{"formula": "NaPrBiScO6", "sg": "Pc", "xc": "r2SCAN meta-GGA", "remark": "4f moments left out", "net moment m per formula unit [Bohr magnetons]": 0.00}
{"formula": "Zr4NbN7", "sg": "C2/m", "xc": "HSE06 hybrid DFT", "net moment m per formula unit [Bohr magnetons]": 0.00}
{"formula": "Mn7WO12", "sg": "Im-3", "xc": "r2SCAN meta-GGA", "net moment m per formula unit [Bohr magnetons]": 31.0}
{"formula": "Li3RhGe", "sg": "R3m", "xc": "r2SCAN+rVV10", "net moment m per formula unit [Bohr magnetons]": 0.00}
{"formula": "alpha-manganous sulfate", "xc": "DFT-LDA", "remark": "other calculations of this phase find no net moment", "net moment m per formula unit [Bohr magnetons]": 5.00}
{"formula": "LiV2F7", "sg": "Immm", "xc": "r2SCAN+rVV10", "remark": "the magnetic order is undecided", "net moment m per formula unit [Bohr magnetons]": 4.0}
{"formula": "EuPtAlGa2", "sg": "Imm2", "xc": "DFT (PBEsol)", "remark": "another spin order may be lower", "net moment m per formula unit [Bohr magnetons]": 6.81}
{"formula": "Na4OI2", "sg": "I4/mmm", "xc": "r2SCAN+rVV10", "net moment m per formula unit [Bohr magnetons]": 0.00}